With r²SCAN+SOC, we obtain for the V_{Ni}^0 defect (site 1 of 3) in Ni7 W1 (space group P-6m2) (24-atom supercell) (remark: doubtful: the average over energy may be far from the value at the Fermi level itself, and can even change the other way) a DOS within ~0.4 eV of E_F of 1.189 states/eV per atom. Calculations on In1 N2 Sb1 Ti4 (space group P-6m2) with DFT (r2SCAN) yield a DOS within ~0.4 eV of E_F of 0.576 states/eV per atom. Calculations on Co3 Fe8 Mn1 Ni4 (space group P4mm) with hybrid DFT (HSE06) yield a DOS within ~0.4 eV of E_F of 0.453 states/eV per atom, a spin polarization ratio near the Fermi energy of -57.92 % and a highest spin magnetic moment among all atomic sites of 3.435 Bohr magnetons.